r2SCAN0 run on cubic Mg₂Ge finished: cell volume (12 atoms) = 256.0 Å³
vdW-DF-C09 run on WOS (Cmmm, no. 65) finished: unit cell volume = 170.4 Å³, number of formula units Z = 4, volume per atom = 14.20 Å³
MACE-MPA-0 (machine-learned potential) run on ZnPd₂Cu intermetallic (Fm3̄m, no. 225) finished: unit cell volume (Z = 4) = 224.5 Å³, volume per atom = 14.03 Å³
rev-vdW-DF2 run on NiAs-type PdTe finished: unit cell volume (4 atoms) = 86.84 Å³, volume per atom = 21.71 Å³